{"compound": "Al1 Ir1 Ru1 Ti1", "space_group": "F-43m, No. 216", "method": "DFT (r2SCAN)", "heat capacity Cv at 50 K [J/(mol K)]": 13.2, "heat capacity Cv at 100 K [J/(mol K)]": 44.8, "heat capacity Cv at 200 K [J/(mol K)]": 78.0, "heat capacity Cv at 298 K [J/(mol K)]": 88.8, "heat capacity Cv at 600 K [J/(mol K)]": 96.8, "heat capacity Cv at 1000 K [J/(mol K)]": 98.8}
{"compound": "MgCoGa2", "space_group": "P21/c", "method": "DFT (r2SCAN)", "energy above the convex hull [meV atom⁻¹]": 0.0, "cohesive energy of the solid [eV/atom]": 3.25, "density of states at the Fermi level [per eV per atom]": 0.14, "γ_band [mJ/(mol K²)]": 1.28, "mass density [g/cc]": 6.22}
{"compound": "Ag1 La1 Mg2", "space_group": "F-43m, No. 216", "method": "DFT-PBEsol", "lowest optical-branch frequency at the BZ center (negative for an imaginary mode) [1/cm]": 91.36, "directionally averaged linear coefficient of thermal expansion (CTE) at room temperature [10⁻⁶/K]": 18.75, "overall Grueneisen parameter (T = 300 K)": 1.685, "heat capacity at constant pressure (300 K) [J/(mol K)]": 99.72, "S at 298.15 K [J/(mol K)]": 160.08}
{"compound": "Co1 Ho1 Si1", "space_group": "Pnma, No. 62", "method": "DFT (r2SCAN)", "energy above the convex hull [meV atom⁻¹]": 34, "density of states at the Fermi level [per eV per atom]": 0.67, "γ_band [mJ/(mol K²)]": 4.71, "mass density [g/cc]": 8.53, "net magnetic moment excluding 4f moments [μB per formula unit]": 0.00}
{"compound": "S6 Sc1 Y5", "space_group": "C2/m, No. 12", "method": "DFT (r2SCAN)", "energy above the convex hull [meV atom⁻¹]": 14, "cohesive energy of the solid [eV/atom]": 5.76, "density of states at the Fermi level [per eV per atom]": 0.46, "γ_band [mJ/(mol K²)]": 13.1, "mass density [g/cc]": 4.59}
{"compound": "PtBi2 with 2/8 of the Pt sublattice occupied by Zn", "method": "DFT (r2SCAN)", "remark": "it fails the test of stability", "relative formation volume ΔVf/V_elements [%]": -9.33, "formation enthalpy ΔHf [eV/atom]": -0.164, "decomposition energy (compound minus competing phases) [eV/atom]": 0.080}
{"compound": "Rh1 Ru1 Y2", "space_group": "P4/mmm, No. 123", "method": "DFT (r2SCAN)", "energy above the convex hull [meV atom⁻¹]": 3, "cohesive energy of the solid [eV/atom]": 5.60, "density of states at the Fermi level [per eV per atom]": 0.47, "γ_band [mJ/(mol K²)]": 4.44, "mass density [g/cc]": 8.05}
{"compound": "B2 Be1 Sc1", "space_group": "Cmcm, No. 63", "system": "temperature: 300", "method": "self-consistent phonons (a learned potential corrected by r2SCAN, on DFT's structure as the potential relaxed it when warm)", "vibrational entropy at room temperature from SCPH with an r2SCAN-corrected machine-learning potential [J/(mol K)]": 42.4, "lowest temperature of dynamical stability from SCPH with an r2SCAN-corrected MLIP [K]": 0.0, "anharmonicity measure σ^A at room temperature without zero-point motion (SCPH, r2SCAN-corrected potential)": 0.17}